Computed values

monolayer InSe on TaN(100) by r2SCAN+rVV10 (remark: the sheet didn't stay whole) -> spacing 2.60 Å, work function of the contact 3.13 eV